Calculated properties

HfGeTe [No. 129]; r²SCAN+rVV10; isochoric heat capacity C_V at T = 50 K: 25.2 J/(mol K); isochoric heat capacity C_V at T = 100 K: 53.4 J/(mol K); isochoric heat capacity C_V at T = 200 K: 68.4 J/(mol K); isochoric heat capacity C_V at T = 298 K: 71.7 J/(mol K); isochoric heat capacity C_V at T = 600 K: 74.1 J/(mol K); isochoric heat capacity C_V at T = 1000 K: 74.7 J/(mol K)